Compound; Space group; Case; Theory; Remark; Energy of cleavage [J/m^2]
IrSnS4; C2/m; sheet, 1 layer; rVV10; -; 0.5
monoclinic PdBr3; #12; 2D form, 1 monolayer; optB88-vdW; doubtful; 0.4
HfNAt; Pmmn; sheet, 1 layer; r2SCAN+D3(BJ); -; 0.3
monoclinic ordered In0.5Al0.5Cl3; #5; 2D form, 3L; rVV10; -; 0.2
HfZrS2Te2; P2/m; sheet, 3 layers; rVV10; -; 0.4
monoclinic PbMn2Br6; #12; 2D form, 1 monolayer; SevenNet-0+D3(BJ) (machine-learned potential); -; 0.2
As4S3Te3; Cm; sheet, 1 layer; PET-OMAD-S+D3(BJ) (machine-learned potential); -; 0.7
rhombohedral ScGeBiTe4; #160; 2D form, 1 monolayer; r2SCAN+rVV10; -; 0.4
monoclinic HfZrTi2Se8; #12; 2D form, 2L; r2SCAN+rVV10; -; 0.3
monoclinic Hf2ZrS4Se2; #5; 2D form, 1 monolayer; HSE06+D3; -; 0.2
monoclinic Au2SbF8; #12; 2D form, 1 monolayer; rev-vdW-DF2; doubtful; 0.2
monoclinic CuNb2Se6; #12; 2D form, 2L; r2SCAN+D3(BJ)-ATM; -; 0.3
rhombohedral Zn2In2S5; #160; 2D form, 1 monolayer; BEEF-vdW; -; 0.6
trigonal CoSeS; #156; 2D form, 1 monolayer; LDA; -; 0.6
trigonal ZrP2O6F2; #164; 2D form, 3L; vdW-DF2; -; 0.5
monoclinic HfTa2Se6; #12; 2D form, 1 monolayer; rVV10; -; 0.5
hexagonal ordered InSe0.5S0.5; #186; 2D form, 2L; PET-OMat-S+D3(BJ) (machine-learned potential); -; 0.3
tetragonal CaFAt; #129; 2D form, 1 monolayer; r2SCAN+D3(BJ); -; 0.3